We ran DFT (LDA) on VMo3 in Fm-3m, cubic and found that its volume of the conventional unit cell (Z = 4) is 231.4 Å³ and its volume per atom is 14.46 Å³.

We ran DFT-r2SCAN on magnesium metaniobate in C2/m, monoclinic and found that its volume of the conventional unit cell is 223.0 Å³, its number of formula units Z is 2 and its volume per atom is 12.39 Å³.

When Pt7IrO15F in P31, trigonal is calculated with B3LYP, the volume of the conventional unit cell (72 atoms) is 737.3 Å³.

When IrNi2MgB in P4/mmm, tetragonal is calculated with PET-OMat-S (machine-learned potential), the volume of the conventional unit cell (Z = 1) is 61.60 Å³.

We ran DFT-r2SCAN on Ni2Cu in C2/c and found that its volume of the conventional unit cell (Z = 4) is 129.6 Å³.

We ran DFT-PBE on Co2PtPdSi2 in P-4m2, tetragonal and found that its volume of the conventional unit cell is 83.18 Å³ and its number of atoms in the cell is 6.

We ran SCAN on Cd3ZnTe4 in P-43m and found that its volume of the conventional unit cell is 261.8 Å³ and its number of atoms in the cell is 8.

We ran GFN1-xTB (tight binding) on lonsdaleite (carbon) in P63/mmc, hexagonal and found that its volume of the conventional unit cell (4 atoms) is 22.32 Å³.